Computed values

formula; symmetry; system; theory; remark; result
TlAgV2O6; C2/c, No. 15; p-type conduction; r²SCAN + SOC; The holes are so heavy that they may hop rather than move in bands, which the calculation assumes; "largest ratio of power factor to scattering time at room temperature 5.5 ×10¹⁰ W/(m K² s); largest ratio of power factor to scattering time at 600 K 4.8 ×10¹⁰ W/(m K² s); largest ratio of power factor to scattering time at 900 K 4.3 ×10¹⁰ W/(m K² s)"
ordered Hf0.25Zr0.75VSn; Amm2, No. 38; -; DFT (PBEsol); -; calculated energy gap 0.00 eV
C11H18CdO10; P-1, No. 2; -; r²SCAN+rVV10; -; "me* (DOS) 3.9 mₑ; effective DOS Nc (T = 300 K) 1.9e+20 cm^-3; spacing of the two lowest CBs 0.05 eV; hole eff. mass 33 mₑ; DOS effective mass m*_DOS (holes) 15 mₑ; effective density of states for holes at room temperature 1.4e+21 cm^-3"
NbCrGe; Pnma, No. 62; -; DFT (r2SCAN); -; "electric field gradient (EFG) Vzz at niobium nuclei 3.16 ×10²¹ V/m²; niobium electric field gradient (EFG) asymmetry parameter 0.79; size of the Nb NMR quadrupolar coupling CQ 24.5 MHz; highest-frequency Nb NQR line 3.87 MHz; electric field gradient (EFG) Vzz at chromium nuclei 2.15 ×10²¹ V/m²; chromium electric field gradient (EFG) asymmetry parameter 0.46"
C4H6CaN6O8P2; P21/c; -; r²SCAN+rVV10; -; "high-frequency edge of the phonon DOS 3411 1/cm; highest LO phonon frequency at Γ 3411 1/cm; mean phonon frequency 892 1/cm; Debye characteristic temperature from the first moment of the phonon spectrum 1711 K; widest phononic band gap 1354 1/cm; phonon zero-point energy EZP 165.9 meV/atom"
FeBO3 (0001) with a HfRu (111) overlayer; -; -; r²SCAN+rVV10; -; "closest atomic contact across the interface 2.16 angstrom; dipole-induced potential shift at the interface -2.08 eV"
Ti6NiPt; Pm-3; -; hybrid DFT (HSE06); -; volume 15.3 Å3/atom
Nb2V3Fe; R-3m; +3% biaxial strain in the (0001) plane; SevenNet-l3i5 (machine-learned potential); -; lowest optical-branch frequency at the BZ center (negative for an imaginary mode) 107.9 1/cm
La2PN4; Pnma, No. 62; -; DFT (r2SCAN); has imaginary modes; "most negative vibrational frequency of the lattice -83 1/cm; high-frequency edge of the phonon DOS 961 1/cm"
Zr6RuZn; I4/mmm, No. 139; -; DFT (r2SCAN); metallic, and in good metals electrons carry most of the heat; "Pugh ratio (K/G) 2.39; longitudinal speed of sound 4.94 km/s; transverse sound velocity 2.56 km/s; average sound velocity 2.86 km/s; Debye temperature 312 K; glass limit of κ_lat 0.75 W/(m K)"
InAlS3; Cmc2_1, No. 36; evaluated at temperature T = 600 K; r²SCAN+rVV10; -; "lattice contribution to the thermal conductivity parallel to a 3.9 W/(m K); lattice thermal conductivity along the b axis 0.74 W/(m K); c-axis lattice thermal conductivity 3.4 W/(m K)"
Zr5Cd3; P4/mmm; -; DFT (r2SCAN); -; "hyperbolic bandwidth 0.00 eV; mean interband ε″ (800–2500 nm) 37"
La8AuTa7O32; P1, No. 1; (001) surface; DFT (r2SCAN); -; specific surface energy 1.07 J m-2
hcp Co; -; +2% strain applied along the [1-100] axis; DFT-LDA; without LO-TO splitting; highest-frequency Γ mode without LO–TO splitting 277 1/cm
C8H19N3O2SSn2; P-1, No. 2; -; r²SCAN+rVV10; -; "E_hull 192 meV/atom; E_coh 4.11 eV per atom; mass per unit volume 2.12 g/cm^3; formation energy with SOC -0.221 eV per atom"
ordered Ag3In0.5Ga0.5; P4/mmm, No. 123; -; DFT (r2SCAN); -; "plasma energy ħω_p 8.02 eV; √⟨v_F²⟩ 12.3 ×10⁵ m/s; resistivity–mean free path product (ρλ) 9.62 ×10⁻¹⁶ Ω m²"
Fe8TiO14; R3; -; r²SCAN+U; -; calculated energy gap 2.15 eV
PbGe3Si; Imm2, No. 44; +3% strain applied along the [010] axis; PET-MAD-S 1.6 (machine-learned potential); -; "strain energy Es 5.626 meV/atom; applied uniaxial stress (σ > 0 for tension) 2.347 GPa"
NbO; Pm-3m; +1% uniaxial strain along [111]; DFT (r2SCAN); without LO-TO splitting; highest-frequency Γ mode without LO–TO splitting 489 1/cm
SrAg2SnS4; I222, No. 23; p-type conduction; r²SCAN + SOC; The undoped crystal's own electrons and holes change the coefficient by 10 μV/K or more up to 10¹⁸ per cm³ at 600 K and up to 10¹⁹ at 900 K, and the second set's often at heavier doping and lower temperature too. Those values hang on the gap, and on giving electrons and holes the same relaxation time. r2SCAN usually makes a gap too narrow. HSE06 gives these bands a gap of 1.11 eV; "thermopower S with 1e+18 carriers/cm³ at 600 K 482 μV/K; thermopower S with 1e+19 carriers/cm³ at 600 K 299 μV/K; thermopower S with 1e+20 carriers/cm³ at 600 K 126 μV/K"
La2Cu4AgGa3; P-4m2, No. 115; -; DFT (r2SCAN); -; worst-axis resistivity scaling figure of merit ρ0 × λ 24.9 ×10⁻¹⁶ Ω m²
Sr2PtAuAl12; I4/mmm, No. 139; -; DFT (PBEsol); -; calculated energy gap 0.00 eV
γ-B; -; lithium interstitial (Li(i)), in the growth regime where the defect forms most readily; r²SCAN with HSE06 band edges; -; "formation energy (charge +1, Fermi level at VBM) 0.75 eV; formation energy (charge 0, Fermi level at VBM) 2.92 eV"
ordered Mg2Ge0.0625Si0.9375; Im-3m, No. 229; -; r²SCANh; -; volume 21.2 Å3/atom